First-principles data

formula  symmetry  system  theory  remark  result
orthorhombic LiNb$_3$O$_8$  Cmcm, No. 63  electron carriers  r²SCAN+SOC  -  (PF/τ)_max (300 K) 9.7 ×10¹⁰ W/(m K² s); (PF/τ)_max (600 K) 21 ×10¹⁰ W/(m K² s); (PF/τ)_max (900 K) 28 ×10¹⁰ W/(m K² s)
tetragonal BaAgTeF  P4/nmm, No. 129  p-type carriers  HSE06+SOC  -  (PF/τ)_max (300 K) 5.4 ×10¹⁰ W/(m K² s); (PF/τ)_max (600 K) 10 ×10¹⁰ W/(m K² s); (PF/τ)_max (900 K) 17 ×10¹⁰ W/(m K² s)
orthorhombic SrYAgSe$_2$S  Cmcm, No. 63  p-type carriers  HSE06+SOC  -  peak thermoelectric power factor per relaxation time at 600 K for a thermopower magnitude of 100 μV/K or more 17 ×10¹⁰ W/(m K² s)
tetragonal Zn$_2$SnS$_4$  I-42m, No. 121  electron carriers  HSE06+SOC  -  peak thermoelectric power factor per relaxation time at room temperature for a thermopower magnitude of 100 μV/K or more 2.1 ×10¹⁰ W/(m K² s); peak thermoelectric power factor per relaxation time at 600 K for a thermopower magnitude of 100 μV/K or more 5.5 ×10¹⁰ W/(m K² s); peak thermoelectric power factor per relaxation time at 900 K for a thermopower magnitude of 100 μV/K or more 13 ×10¹⁰ W/(m K² s)
tetragonal MgMoO$_4$  I4$_1$/amd, No. 141  electron carriers  HSE06+SOC  -  peak thermoelectric power factor per relaxation time at room temperature for a thermopower magnitude of 100 μV/K or more 5.6 ×10¹⁰ W/(m K² s)
tetragonal AgCuZnSnTe$_4$  I-4, No. 82  p-type carriers  r²SCAN+SOC  The undoped crystal's own electrons and holes change the coefficient by 10 μV/K or more up to 10²⁰ per cm³ at 300 K, up to 10²⁰ at 600 K and up to 10²⁰ at 900 K, and the second set's often at heavier doping and lower temperature too. Those values, of which some even have their sign reversed, hang on the overlap, and on giving electrons and holes the same relaxation time. r2SCAN can close a real gap. HSE06 gives these bands a gap of 0.24 eV  peak thermoelectric power factor per relaxation time at 900 K for a thermopower magnitude of 100 μV/K or more 37 ×10¹⁰ W/(m K² s)
cubic Ca$_6$Ge$_2$O  Fm-3m, No. 225  electron carriers  r²SCAN+SOC  The undoped crystal's own electrons and holes change the coefficient by 10 μV/K or more up to 10¹⁸ per cm³ at 600 K and up to 10¹⁹ at 900 K, and the second set's often at heavier doping and lower temperature too. Those values hang on the gap, and on giving electrons and holes the same relaxation time. r2SCAN usually makes a gap too narrow. HSE06 gives these bands a gap of 0.79 eV  (PF/τ)_max (300 K) 4.9 ×10¹⁰ W/(m K² s); (PF/τ)_max (600 K) 15 ×10¹⁰ W/(m K² s); (PF/τ)_max (900 K) 36 ×10¹⁰ W/(m K² s)
orthorhombic KBePO$_4$  Pna2$_1$, No. 33  electron carriers  HSE06+SOC  -  (PF/τ)_max (300 K) 3.1 ×10¹⁰ W/(m K² s); (PF/τ)_max (600 K) 8.4 ×10¹⁰ W/(m K² s); (PF/τ)_max (900 K) 16 ×10¹⁰ W/(m K² s)